Calculated properties

hybrid DFT (HSE06) run on LaY7O12 [C2/c], (001) surface, ending in Y4O6 over O, from the bulk band edges finished: E_vac − E_CBM = 0.23 eV
DFT (r2SCAN) run on X2-Y2SiO5 [C2/c], (10-1) surface, ending in O over O and Y, from the bulk band edges finished: E_vac − E_CBM = 1.88 eV
hybrid DFT (HSE06) run on AlSiP3(001) surface [Pnma, #62], outermost layer 2 P, subsurface P, from the bulk band edges finished: E_vac − E_CBM = 4.49 eV
hybrid DFT (HSE06) run on AgGaTeS(010) surface [Cc, #9], outermost layer GaS, subsurface Te, from the bulk band edges finished: E_vac − E_CBM = 4.20 eV
hybrid DFT (HSE06) run on NaZn(SO4)F(100) surface [C2/c, #15], outermost layer O, subsurface O and NaZnSF, from the bulk band edges finished: E_vac − E_CBM = 2.00 eV
r2SCAN+rVV10 run on ordered Mg0.25Cd0.75Se(100) surface [P-43m, #215], outermost layer half a layer of Cd, subsurface 2 Se, from the bulk band edges finished: E_vac − E_CBM = 4.36 eV
hybrid DFT (HSE06) run on lithium hexafluorostannate(110) surface [P4_2/mnm, #136], outermost layer F (out of 3 F), subsurface 2 F (out of 3 F) and Li4Sn2F6, from the bulk band edges finished: E_vac − E_CBM = 4.25 eV
hybrid DFT (HSE06) run on CoBr2 [P-3m1], (10-11) surface, ending in Br over Co, from the bulk band edges finished: E_vac − E_CBM = 4.38 eV
rVV10 run on Sn3GeS4Se4 [Pm, #6], isolated sheet, 1 monolayer finished: E_vac − E_CBM = 5.70 eV
DFT (LDA) run on Bi2S2Se [R-3m, #166], isolated sheet, 2 layers thick finished: E_vac − E_CBM = 5.54 eV
DFT (r2SCAN) run on Gd2CCl(11-20) surface [R-3m, #166], film 3.6 angstroms in thickness finished: E_vac − E_CBM = 2.64 eV
r2SCAN+rVV10 run on ordered GeTe0.75Se0.25(010) surface [P2/c, #13], outermost layer 2 Te, subsurface 2 Ge, from the bulk band edges finished: E_vac − E_CBM = 4.08 eV
hybrid DFT (HSE06) run on ilmenite magnesium metastannate(0001) surface, outermost layer Mg, subsurface 3 O, from the bulk band edges finished: E_vac − E_CBM = 2.44 eV
r2SCAN+rVV10 run on C20H44Li2N4 [P-1], (001) surface, ending in H over H (out of CH2), CH (out of CH2), H (out of CH2), CH, CH (out of CH2) and 2 H, from the bulk band edges finished: E_vac − E_CBM = 0.49 eV
r2SCAN+rVV10 run on perovskite calcium metaplumbate(001) surface, film 8.5 angstroms in thickness finished: E_vac − E_CBM = 5.30 eV
hybrid DFT (HSE06) run on CsLuCdTe3 [Cmcm], (010) surface, ending in half a plane of Cs over 2 Te, from the bulk band edges finished: E_vac − E_CBM = 0.72 eV
DFT (r2SCAN) run on Cu2SiS3(010) surface [Cmc2_1, #36], outermost layer Cu2SiS3, subsurface Cu2SiS3, from the bulk band edges finished: E_vac − E_CBM = 3.72 eV
HSE06+D3 run on LiCdI3 [C2/m], sheet, 2 layers finished: E_vac − E_CBM = 3.29 eV
DFT (r2SCAN) run on BaLa2PtO5 [P4/mbm], (110) surface, ending in La over half a plane of Ba2O2 and 2 O, from the bulk band edges (remark: The ionisation energy lies outside the usual range, so it may be wrong) finished: E_vac − E_CBM = -1.11 eV
DFT (r2SCAN) run on Ca2Pt3O8(20-25) surface [R-3m, #166], outermost layer Ca, subsurface O, from the bulk band edges finished: E_vac − E_CBM = 3.48 eV
sX-LDA run on GeHfO3(11-20) surface [R3m, #160], film 8.6 angstroms in thickness finished: E_vac − E_CBM = 2.66 eV
DFT (PBEsol) run on LaTeSe2O(101) surface [P4/nmm, #129], film 7.9 angstroms in thickness finished: E_vac − E_CBM = 3.97 eV
DFT (r2SCAN) run on ordered Ba1.5Ca0.5Si(011) surface [Ibam, #72], outermost layer Si, subsurface Ba, from the bulk band edges finished: E_vac − E_CBM = 2.60 eV
hybrid DFT (HSE06) run on Mg4ZnSe5 [R3m], (11-20) surface, ending in Mg4ZnSe5 over Mg4ZnSe5, from the bulk band edges finished: E_vac − E_CBM = 3.56 eV
hybrid DFT (HSE06) run on Sr3Fe2WO9 [C2/m], (001) surface, ending in half a plane of Fe2O2 over O, from the bulk band edges finished: E_vac − E_CBM = 2.95 eV
hybrid DFT (HSE06) run on layered perovskite BaLa2In2O7(100) surface, outermost layer half a layer of O, subsurface 2 O, from the bulk band edges finished: E_vac − E_CBM = 2.54 eV
DFT (PBEsol) run on InAlPAs(100) surface [Pmn2_1, #31], film 4.1 angstroms in thickness finished: E_vac − E_CBM = 3.78 eV
hybrid DFT (HSE06) run on ZnInF3(041) surface [Cmcm, #63], outermost layer F, subsurface In, Zn, F and F, from the bulk band edges finished: E_vac − E_CBM = 4.65 eV
DFT (r2SCAN) run on Cu2ZnSnSe3S(1-10) surface [P1, #1], outermost layer CuSe, subsurface ZnSe, from the bulk band edges finished: E_vac − E_CBM = 5.32 eV
HISS+SOC run on FrCdI3(110) surface [C2/m, #12], film 17.4 angstroms in thickness finished: E_vac − E_CBM = 2.77 eV
DFT (LDA) run on PbAt2, isolated sheet finished: E_vac − E_CBM = 4.17 eV
hybrid DFT (HSE06) run on Cu2InGaS4 [I-4], (101) surface, ending in Cu over S, from the bulk band edges finished: E_vac − E_CBM = 4.21 eV